Calculated properties

FrH<sub>2</sub>Cl<sub>3</sub> (No. 15); r²SCAN+rVV10 shifted to the HSE06 gap; long-wavelength refractive index 1.68; ε<sub>∞</sub> 2.82; RI at 589 nm 1.70; birefringence Δn at long wavelengths 0.143; refractive-index anisotropy at 589 nm 0.152; Abbe's number 49